Calculated properties

Ni4Co3Fe3 in #156 by EAM (force field) → unit cell volume (10 atoms) 112.2 Å³
TlGaSe2 in I4/mcm by BLYP → volume of the unit cell (Z = 4) 491.8 Å³